Calculated properties

When In2AsN (P4_12_12) is calculated with r2SCAN+rVV10, the magnetic moment is 0.00 μB per formula unit. When NdIr3B2 (P6/mmm) is calculated with DFT-r2SCAN (remark: 4f moments left out), the magnetic moment is 0.00 μB per formula unit. We ran DFT-r2SCAN on SnAlBa3F5 (R3m) and found that its magnetic moment is 0.00 μB per formula unit. We ran DFT-r2SCAN on Mo2TiScC4 (R-3m) and found that its magnetic moment is 0.00 μB per formula unit. When UO3 (Cmcm) is calculated with DFT-r2SCAN, the magnetic moment is 0.00 μB per formula unit. When Mg4Na (Pbcm) is calculated with DFT-r2SCAN, the magnetic moment is 0.00 μB per formula unit. We ran DFT-r2SCAN on Tl3SbS4 (P-1) and found that its magnetic moment is 0.00 μB per formula unit. When RuHfGe (P-62m) is calculated with DFT-r2SCAN, the magnetic moment is 0.00 μB per formula unit. When Mn2Co2Si3PN8 (P-4) is calculated with DFT-r2SCAN, the magnetic moment is 0.00 μB per formula unit. We ran r2SCAN+rVV10 on NiCa2O3Br (P4/nmm) (remark: the magnetic order is undecided) and found that its magnetic moment is 1.00 μB per formula unit. We ran HSEsol on Sn3Sr3RbCl13 (R3) and found that its magnetic moment is 0.00 μB per formula unit. When NaEuCd2 (P4/mmm) is calculated with DFT-PBE (remark: another spin order may be lower), the magnetic moment is 7.23 μB per formula unit. We ran DFT-HSE06 on W3Mg4TeO16 (C2) and found that its magnetic moment is 0.00 μB per formula unit. When Nb32Ge15B (Cm) is calculated with DFT-r2SCAN, the magnetic moment is 0.00 μB per formula unit. We ran v2-sregTM on MnB4 (Pnnm) (remark: other calculations of this phase find no net moment) and found that its magnetic moment is 0.61 μB per formula unit. When MnSc3C3 (Cmcm) is calculated with DFT-r2SCAN, the magnetic moment is 0.00 μB per formula unit.